Computed values

1. Bi<sub>2</sub>O<sub>5</sub>Te (Aem2, orthorhombic), Bi<sub>Te</sub> defect, in the growth regime where the defect forms most readily: r2SCAN+rVV10 with HSE06 band edges (remark: further charges may be stable) formation energy with the Fermi level at midgap 0.76 eV